Compound, Space group, measured, Functional, Remark, Result
half-Heusler ZrIrSb, -, -, r2SCAN meta-GGA, -, strongest infrared line 169 cm-1; strongest infrared line's intensity 458 km/mol; total infrared intensity 788 km/mol; highest polar longitudinal frequency 225 cm-1
Mg2Pd2TeSeO12, #5, -, HSE06 hybrid DFT, -, calculated band gap 3.47 eV
TiIn, Pnma, -, r2SCAN meta-GGA, -, states at the Fermi level per eV per atom of its element (Ti 3d) 0.77; states at the Fermi level per eV per atom of its element (In 5s) 0.021; states at the Fermi level per eV per atom of its element (In 5p) 0.16
MnFe2Co intermetallic, #166, -, r2SCAN meta-GGA, -, lowest optical phonon at the zone centre (negative if imaginary) 96.34 cm⁻¹
BeAl2O4, Pnma, "refractive index 1.748 (chrysoberyl, natural mineral), size of the birefringence 0.009 (chrysoberyl, single crystal, approximate)", PBE0, "of the electrons alone, at long wavelengths", refractive index 1.72; birefringence 0.00526
AuSnAs, P3m1, -, r2SCAN+rVV10, -, density of states within about 0.2 eV of the Fermi level 0.449 states/eV per atom; mean Fermi velocity 9.667 10⁵ m/s
cubic LaP(100) covered by monoclinic NbAs2(10-1), -, -, r2SCAN+rVV10, -, shortest distance across 2.33 Å; interface dipole 1.67 eV
Sr3Co(CN)3, #176, -, "derived from AMSET without the carriers' screening of phonons (r2SCAN's bands fitted to HSE06's, with spin-orbit coupling), and from the phonons' Boltzmann equation (r2SCAN)", -, peak figure of merit with holes at 600 K for the lattice scaled from 300 K 0.138